## Cd$_{3}$Hg$_{2}$MgS$_{3}$Te$_{3}$ [P31m]
HSE results
hole effective mass (harmonic mean over directions): 0.264 mₑ
energy of mixing ΔE$_{mix}$ (reference states: MgCdSTe and HgCdSTe, both in space group P3m1): -0.660 meV per atom

## ordered SrTe$_{0.25}$Se$_{0.75}$ [P4/mmm]
r2SCAN-L results
hole effective mass (harmonic mean over directions): 0.454 mₑ

## PdS$_{6}$Br$_{2}$ [P-1], +1% uniaxial strain along [001]
rev-vdW-DF2 results
hole effective mass (harmonic mean over directions): 1.253 mₑ
energy relative to the unstrained structure: 0.093 meV per atom
σ$_{uniaxial}$ (tensile > 0): 0.166 GPa

## C$_{3}$H$_{9}$ClSi [P2$_{1}$/m], +5.4% shear strain between [001] and [010]
r²SCAN results
remark: doubtful
hole effective mass (harmonic mean over directions): 2.281 mₑ